We ran DFT-LDA on calcium yttrium selenide (CaYSe$_{2}$) in P6$_{3}$/mmc, hexagonal (remark: doubtful: it includes the strain energy of another functional's geometry) and found that its energy difference ΔE with respect to the R$\bar{3}$m phase is 51.27 meV/atom.